Computed values

Mg2In4AlZnSn4 [I222, #23] | r2SCAN meta-GGA | longest distance from In to its first shell of neighbours 3.353 Å